Mg3Pt2Zn [Pnma] was studied in r²SCAN, where its resistivity–mean free path product along the worst axis equals 21.6 ×10⁻¹⁶ Ω m².
Within r2SCAN+rVV10, Bi5Ge2Sr4 [P2/m, monoclinic] is found to have a resistivity–mean free path product along the worst axis of 23.5 ×10⁻¹⁶ Ω m².
Within r²SCAN, C3Hf8N3P2 [P-3m1, trigonal] is found to have a resistivity–mean free path product along the worst axis of 168 ×10⁻¹⁶ Ω m².
Within r²SCAN, the Ta-W-Ru compound Ta3WRu2 [P4/mmm, tetragonal] is found to have a resistivity–mean free path product along the worst axis of 25.9 ×10⁻¹⁶ Ω m² and a transport spin polarization Pt of 10 %.
MnCo4Al5 [P4/mmm] was studied in r²SCAN, where its resistivity–mean free path product along the worst axis equals 86.1 ×10⁻¹⁶ Ω m².
Within r²SCAN, the W-Fe-Pt compound WFePt2 [Pmmm, orthorhombic] is found to have a resistivity–mean free path product along the worst axis of 27.1 ×10⁻¹⁶ Ω m².
Within r²SCAN, the magnesium aluminum germanide Mg2Al3Ge [R-3m, rhombohedral] is found to have a resistivity–mean free path product along the worst axis of 9.66 ×10⁻¹⁶ Ω m².
Within r²SCAN, Cr2NiPt5 [Pbam] is found to have a resistivity–mean free path product along the worst axis of 14.4 ×10⁻¹⁶ Ω m² and a transport spin polarization Pt of 29 %.
the Sr-Pt-Au compound SrPt5Au7 [Imm2, orthorhombic] was studied in r²SCAN, where its resistivity–mean free path product along the worst axis equals 18.8 ×10⁻¹⁶ Ω m².
Within r²SCAN, the Ni-Cu compound NiCu [P63/mmc, hexagonal] is found to have a resistivity–mean free path product along the worst axis of 10.9 ×10⁻¹⁶ Ω m².
Within r²SCAN, YTi3Fe8 [R3m] is found to have a resistivity–mean free path product along the worst axis of 17.0 ×10⁻¹⁶ Ω m² and a transport spin polarization Pt of 8 %.
Y3InS [Cmcm] was studied in r2SCAN+rVV10, where its resistivity–mean free path product along the worst axis equals 155 ×10⁻¹⁶ Ω m².
Within r²SCAN, the Mg-Zr-Ag compound Mg2ZrAg3 [P4/mmm, tetragonal] is found to have a resistivity–mean free path product along the worst axis of 25.0 ×10⁻¹⁶ Ω m².
Within r²SCAN, the Sc-Mg-Rh compound Sc3MgRh [C2/m, monoclinic] is found to have a resistivity–mean free path product along the worst axis of 26.8 ×10⁻¹⁶ Ω m² and a transport spin polarization Pt of 1 %.
the calcium rhodium copper germanide Ca2RhCu3Ge4 [P-4m2, tetragonal] was studied in r²SCAN, where its resistivity–mean free path product along the worst axis equals 32.6 ×10⁻¹⁶ Ω m².
Within r²SCAN, Ca2Ir2Si2C [C2/m] is found to have a resistivity–mean free path product along the worst axis of 46.2 ×10⁻¹⁶ Ω m².